Calculated properties

We ran r2SCAN+rVV10 on hexagonal YSn4O13P3 (P6_3) and found that its total magnetic moment per formula unit is 0.00 μB.
We ran WC on tetragonal Fe2CsSb2 (I4/mmm) (remark: doubtful: the cells may differ in a second way, such as a distortion that only some of them made, so their differences needn't come from the stated change; another spin order may be lower) and found that its total magnetic moment per formula unit is 3.83 μB.
We ran r2SCAN+rVV10 on Sillén X1 phase BiBaO2Br and found that its total magnetic moment per formula unit is 0.00 μB.
When monoclinic RhV6Hf (P2_1/m) is calculated with r2SCAN, the total magnetic moment per formula unit is 0.00 μB.
When C4HNBr3 (P-1) is calculated with r2SCAN+D4, the total magnetic moment per formula unit is 0.00 μB.
We ran r2SCAN on tetragonal ScSiSb (P4/nmm) and found that its total magnetic moment per formula unit is 0.00 μB.
We ran r2SCAN on orthorhombic BaTeSe (Ima2) and found that its total magnetic moment per formula unit is 0.00 μB.
We ran HSE06 on cubic TaKO3 (Pm-3m) and found that its total magnetic moment per formula unit is 0.00 μB.